{"formula": "CsHf6Te2Se2", "sg": "P4mm, #99", "xc": "r²SCAN+rVV10", "conventional cell volume (Z = 1) [Å³]": 301.4, "volume per atom [Å³]": 27.40}
{"formula": "Cu2CdSiSe4", "sg": "I-42m", "xc": "PBEsol", "unit cell volume [Å³]": 350.6, "number of atoms in the cell": 16}
{"formula": "GaNbMoO7", "sg": "Pc, #7", "xc": "r²SCAN+rVV10", "cell volume [Å³]": 450.4, "number of atoms in the cell": 40}
{"formula": "LaAg2Al3", "sg": "P6/mmm, #191", "xc": "r²SCAN+rVV10", "volume of the unit cell (Z = 1) [Å³]": 117.8}
{"formula": "Ta3Al5", "sg": "Cmmm, #65", "xc": "r2SCAN", "volume of the conventional unit cell [Å³]": 258.9, "number of atoms in the cell": 16, "volume per atom [Å³]": 16.18}
{"formula": "Li2I3", "sg": "R-3c, #167", "xc": "PBEsol", "volume of the conventional unit cell (hexagonal axes) [Å³]": 862.5, "number of formula units Z": 6}
{"formula": "Ni2Sn", "sg": "P6_3/mmc, #194", "xc": "r2SCAN", "unit cell volume (6 atoms) [Å³]": 81.54}
{"formula": "NiAs-type NiS", "xc": "PBEsol", "cell volume [Å³]": 51.00, "number of formula units Z": 2, "volume per atom [Å³]": 12.75}
{"formula": "cubic HfO2", "sg": "Fm-3m, #225", "xc": "PW91", "unit-cell volume [Å³]": 130.5, "number of atoms in the cell": 12, "volume per atom [Å³]": 10.87}
{"formula": "MnPS3", "sg": "C2/m", "xc": "rev-vdW-DF2", "volume of the unit cell (Z = 4) [Å³]": 398.8, "volume per atom [Å³]": 19.94}
{"formula": "Ge9As", "sg": "P3m1", "xc": "PBEsol", "conventional cell volume (10 atoms) [Å³]": 224.0}
{"formula": "CaPtGeSi2", "sg": "I4mm, #107", "xc": "PBEsol", "volume of the unit cell [Å³]": 181.2, "number of formula units Z": 2, "volume per atom [Å³]": 18.12}
{"formula": "InGa3Al2N6", "sg": "R3, #146", "xc": "PBEsol", "cell volume (hexagonal axes, 36 atoms) [Å³]": 419.5}
{"formula": "Bi2NiGaO6", "sg": "R3, #146", "xc": "r2SCAN", "conventional cell volume (hexagonal axes) [Å³]": 362.4, "number of formula units Z": 3}
{"formula": "Co2AuCu", "sg": "P4/mmm, #123", "xc": "PBEsol", "unit-cell volume [Å³]": 49.71, "number of atoms in the cell": 4}
{"formula": "RbEuCl3", "sg": "Pnma, #62", "xc": "r²SCAN+rVV10", "unit cell volume (20 atoms) [Å³]": 641.2}